Computed values

At the DFT-r2SCAN level, LaHfZrIr₂ (space group I4̄m2) shows a volume of the conventional unit cell of 226.2 Å³, a number of atoms in the cell of 10 and a volume per atom of 22.62 Å³.

At the r2SCAN+rVV10 level, AgBi₂SnSe₄ (space group P2/m) shows a volume of the conventional unit cell (Z = 1) of 206.8 Å³.

At the r2SCAN+U level, NaV₂O₄ (space group Pmmn) shows a volume of the conventional unit cell of 333.5 Å³ and a number of atoms in the cell of 28.

At the DFT-PBEsol level, GaAl₂In₃P₃Sb₃ (space group Pmm2) shows a volume of the conventional unit cell (12 atoms) of 321.8 Å³.

At the DFT-r2SCAN level, ThCo₅ (space group P6/mmm) shows a volume of the conventional unit cell of 84.84 Å³ and a number of formula units Z of 1.

According to DFT-PBEsol, TaNb₂Si₂ (space group P4/mbm) has a volume of the conventional unit cell (Z = 2) of 155.3 Å³.

According to r2SCAN+U+rVV10, K₃TiCl₆ (space group P2₁/c) has a volume of the conventional unit cell (40 atoms) of 1066 Å³ and a volume per atom of 26.64 Å³.

At the r2SCAN+rVV10 level, NaInSn₂ (space group P2₁2₁2₁) shows a volume of the conventional unit cell of 471.8 Å³ and a number of atoms in the cell of 16.

According to DFT-PBEsol, TiAl₈ (space group I4/mmm) has a volume of the conventional unit cell (Z = 2) of 289.1 Å³.

At the HSEsol level, Ag₁₂In₃Sn (space group P4/mmm) shows a volume of the conventional unit cell (Z = 1) of 287.1 Å³ and a volume per atom of 17.95 Å³.

According to DFT-r2SCAN, Nb₃Si₂ (space group P4/mbm) has a volume of the conventional unit cell (10 atoms) of 158.7 Å³.

According to DFT-r2SCAN, Y₃Cu₉Al₂ (space group Immm) has a volume of the conventional unit cell of 446.3 Å³ and a number of atoms in the cell of 28.

At the DFT-r2SCAN level, MgHfAl (space group Imma) shows a volume of the conventional unit cell (12 atoms) of 227.9 Å³.

According to DFT-PBEsol, Sc₄AlC₂Pb (space group P6̄m2) has a volume of the conventional unit cell of 142.1 Å³ and a number of atoms in the cell of 8.

At the DFT (LDA) level, GaBNAs (space group P6̄m2) shows a volume of the conventional unit cell (Z = 1) of 61.76 Å³.

According to revPBE+D3(BJ), orthorhombic tridymite (SiO2) (space group C2221) has a volume of the conventional unit cell of 314.3 Å³ and a number of atoms in the cell of 24.

At the AM05 level, Nb₂MoSiGe (space group Pmc2₁) shows a volume of the conventional unit cell of 154.2 Å³ and a number of atoms in the cell of 10.

According to r2SCAN+D4, TiOCl (space group Pmmn) has a volume of the conventional unit cell of 102.7 Å³, a number of atoms in the cell of 6 and a volume per atom of 17.11 Å³.

At the DFT-r2SCAN level, W₃Al (space group Pm3̄n) shows a volume of the conventional unit cell of 122.6 Å³ and a number of formula units Z of 2.

At the r2SCAN+rVV10 level, CuNiCoSnS₄ (space group I4̄) shows a volume of the conventional unit cell (16 atoms) of 301.9 Å³.

According to PBE+D3(BJ), In₃AlAs₄ (space group Cm) has a volume of the conventional unit cell of 435.4 Å³ and a number of formula units Z of 2.

At the PET-MAD-S 1.6+D3(BJ) (machine-learned potential) level, AgCuBr₂ (space group P4̄m2) shows a volume of the conventional unit cell of 96.85 Å³, a number of atoms in the cell of 4 and a volume per atom of 24.21 Å³.

According to rev-vdW-DF2, GeGa₂Se₄ (space group R3̄m) has a volume of the conventional unit cell (hexagonal axes) of 466.0 Å³ and a number of formula units Z of 3.

At the PET-OMat-S (machine-learned potential) level, MnCoPtNi (space group Pmmm) shows a volume of the conventional unit cell of 50.07 Å³ and a number of formula units Z of 1.